Simulation summary

Li3ReO4 [P2/c, monoclinic]
functional: r2SCAN shifted to the HSE06 gap
refractive index extrapolated to infinite wavelength: 2.76
electronic dielectric constant: 7.62
refractive index at a wavelength of 589 nm: 3.41
zero-frequency electronic birefringence Δn(0): 1.112
refractive-index anisotropy at 589 nm: 2.229
photon energy hν at the 1 per micron onset of direct absorption: 1.31 eV